Q: What does HSE06 give for the point defect V_O in wolframite-type ScNbO4 in No. 13 (4g site at (0.28, 0.39, 0.06)) (remark: further charges may be stable)?
A: The emission FWHM at 300 K for hole capture in charge state +1 is 0.69 eV.

Task: estimate the r²SCAN+rVV10 result for Cmcm AgCuS(001) on F-43m GaAs(111)B, fit 3.
Answer: separation work 1.82 J/m^2, shortest interatomic distance across the interface 2.45 Å and interfacial dipole -0.249 eV

Q: What does r2SCAN give for LiNb2O5 in No. 63?
A: The real dielectric function ε_1(633 nm) is 1.1 and the imaginary part of the relative permittivity at 633 nm is 0.46.

Q: What does r²SCAN+rVV10 give for Ba8Pt3Au in R-3m?
A: The nearest-neighbour bond length d(Ba–Pt) is 3.11 Å and the nearest-neighbour bond length d(Ba–Au) is 3.23 Å.

Task: estimate the PBEsol result for orthorhombic Fe3B in Pnma.
Answer: current-weighted average electron MFP ⟨ℓ⟩ at 300 K 2.2 nm and conductivity spin polarization (σ_maj − σ_min)/(σ_maj + σ_min) 46 %

Task: estimate the r²SCAN+rVV10 result for amorphous Ta52Ti48 oxide (remark: a learned potential made the glass; this method failed its lab check; its conductivities tend to be low).
Answer: Allen-Feldman thermal conductivity at 100 K 0.382 W/m-K, Allen-Feldman thermal conductivity at 150 K 0.540 W/m-K, Allen-Feldman thermal conductivity at 200 K 0.656 W/m-K, Allen-Feldman thermal conductivity at 250 K 0.742 W/m-K, Allen-Feldman thermal conductivity at 400 K 0.888 W/m-K and Allen-Feldman thermal conductivity at 500 K 0.937 W/m-K

Task: estimate the HSE06 result for the point defect V_Sb in SbSe2 in No. 12 (remark: further charges may be stable).
Answer: (+3/+1) level relative to the valence band maximum 0.15 eV, (+3/+1) level's depth below the conduction band minimum 1.06 eV, (+1/-3) level relative to the valence band maximum 0.62 eV and (+1/-3) level's depth below the conduction band minimum 0.59 eV

Task: estimate the r2SCAN result for Rh2PdCu9 in P4/mmm.
Answer: formation energy per atom 0.00 eV per atom

Task: estimate the r2SCAN result for Pd3Se2 in No. 63.
Answer: elastic stiffness constant C44 30.7 GPa, elastic stiffness constant C55 28.6 GPa and elastic stiffness constant C66 26.5 GPa

Q: What does r²SCAN+rVV10 shifted to the HSE06 gap give for C15H14BrNO3 in No. 2?
A: The absorption threshold for vertical transitions at α = 1 μm⁻¹ is 3.61 eV, the computed E_onset − E_g is 0.06 eV, the absorption threshold for vertical transitions at α = 10 μm⁻¹ is 3.69 eV, the α_dir(589 nm) is 0.00 per μm and the ideal PCE at 0.5 μm absorber thickness (direct transitions only) is 0.9 %.

Task: estimate the r2SCAN result for SrS2 in I4/mcm.
Answer: elastic stiffness constant C11 88.0 GPa, elastic stiffness constant C12 54.4 GPa, elastic stiffness constant C13 24.2 GPa, elastic stiffness constant C33 94.8 GPa, elastic stiffness constant C44 27.9 GPa and elastic stiffness constant C66 57.6 GPa

Q: What does r2SCAN give for Y12Cu6Sn in No. 204?
A: The Cu–Cu nearest-neighbor distance is 2.42 Å, the nearest-neighbour bond length d(Y–Cu) is 2.72 Å and the nearest-neighbour bond length d(Y–Sn) is 3.52 Å.